{"compound": "Ti8MgO16", "space_group": "P1, triclinic", "method": "DFT-HSE06", "max abs(m) in Ti atomic spheres [Bohr magnetons]": 0.62}
{"compound": "Zn2Al3CrO8", "space_group": "R-3m", "method": "DFT-HSE06", "max abs(m) in Cr atomic spheres [Bohr magnetons]": 2.47}